Calculated properties

1. neodymium metaphosphate (NdP3O9) in C2221: r²SCAN b-axis hole effective mass 1.9 m0, m_h* (∥ a) 3.2 m0
2. PrCrB4 in Pbam: r²SCAN volumetric mass density 6.10 g/cm³, energy above the lowest-energy combination of other phases -6 meV/atom, total density of states (TDOS) at E_F 0.06 per eV per atom
3. Rb3PmTb2Se6 in C2/m: r2SCAN+rVV10 (remark: 4f levels left out) E_hull 1 meV/atom, volumetric mass density 5.37 g/cm³
4. LiBe2AlSe4 in I-42m: r²SCAN hole effective mass in the ab plane 0.75 m0, m_h* along c 0.98 m0
5. BaAu3Ga in I4mm: r²SCAN volume 24 Å³ per atom
6. W2MoSe2S4 in P3m1: r²SCAN powder d_eff 3.03 pm/V, d_max for E(2ω) ∥ E(ω) 4.47 pm/V, Miller δ 0.003 pm/V
7. HfCoGe2 in P4/nmm: vdW-DF2 DOS within ~0.2 eV of E_F 0.507 states/eV per atom
8. Sr0.625Ba0.375Gd2O4 in Pnma, random alloy: r²SCAN mean absolute spin magnetic moment within Gd atomic spheres 6.84 μ_B
9. SnBrI in C2/m: r2SCAN+rVV10 volumetric mass density 4.815 g/cm³, mean nearest-neighbour (NN) spacing 3.056 Å, lattice constant a 15.21 Å, lattice constant b 4.397 Å, c-axis length 7.558 Å, ∠(a, c) of the conventional cell 117.4 degrees
10. sinoite (disilicon dinitride oxide), (V_{Si}–V_{N}) defect complex: PBE0 (remark: v_N–v_Si(-2) can rearrange into a lower defect; v_N–v_Si(-3) can rearrange into a lower defect; v_N–v_Si(-3) may not be converged; v_N–v_Si can rearrange into a lower defect) (−2/−3) level relative to the valence band maximum 3.96 eV
11. BaCuSi2O6 in I4/mmm: r²SCAN E_hull 7 meV/atom, atomisation energy per atom 5.92 eV per atom, volumetric mass density 4.22 g/cm³
12. MgMo2O7 in P21/c, holes: r2SCAN with spin–orbit coupling (remark: The holes are so heavy that they may hop rather than move in bands, which the calculation assumes) thermoelectric power (TEP) at 300 K with doping of 1e+18 per cubic centimetre 780 μV/K, thermoelectric power (TEP) at 300 K with doping of 1e+19 per cubic centimetre 582 μV/K, thermoelectric power (TEP) at 300 K with doping of 1e+20 per cubic centimetre 383 μV/K, thermoelectric power (TEP) at 300 K with doping of 1e+21 per cubic centimetre 183 μV/K